First-principles data

Q: What does mBEEF give for SiTiZr (P4/nmm, No. 129)?
A: The conventional cell volume (6 atoms) is 106.6 Å³ and the volume per atom is 17.77 Å³.

Q: What does optB88-vdW give for ordered Sn0.5Ge0.5 (P-3m1, No. 164)?
A: The unit cell volume (4 atoms) is 123.7 Å³.

Q: What does PET-MAD-S 1.6 (machine-learned potential) give for Ag3AuZn (Cm, No. 8)?
A: The unit cell volume (30 atoms) is 503.7 Å³.

Task: estimate the r2SCAN+rVV10 result for Cl4K2O2Pu (C2/m, No. 12).
Answer: conventional cell volume 433.3 Å³, number of formula units Z 2 and volume per atom 24.07 Å³

Task: estimate the rVV10 result for Bi2GeS2Te2 (R3m, No. 160).
Answer: cell volume V (hexagonal axes) 609.2 Å³ and number of formula units Z 3

Task: estimate the MACE-MPA-0 (machine-learned potential) result for In2Tl (P6/mmm, No. 191).
Answer: unit cell volume (3 atoms) 86.83 Å³ and volume per atom 28.94 Å³

Q: What does r2SCAN+D4 give for 3R-WS2 (R3m)?
A: The cell volume V (hexagonal axes, 9 atoms) is 164.1 Å³ and the volume per atom is 18.23 Å³.

Task: estimate the SevenNet-0+D3(BJ) (machine-learned potential) result for AlGa2O6Sc (C2/m, No. 12).
Answer: volume of the unit cell 204.7 Å³ and number of formula units Z 2

Task: estimate the MACE-MPA-0 (machine-learned potential) result for Co8Mo3Nb (P-4m2, No. 115).
Answer: cell volume V (12 atoms) 146.8 Å³ and volume per atom 12.23 Å³

Task: estimate the DFT (r2SCAN) result for Na3NiO3 (Pc, No. 7).
Answer: unit cell volume 189.7 Å³ and number of formula units Z 2

Task: estimate the DFT (r2SCAN) result for MnCoFe2Pd6Ni6 (I4mm).
Answer: unit cell volume (32 atoms) 408.0 Å³

Q: What does BEEF-vdW give for Al2GaV3Zn6 (C2/m, No. 12)?
A: The conventional cell volume is 343.2 Å³, the number of atoms in the cell is 24 and the volume per atom is 14.30 Å³.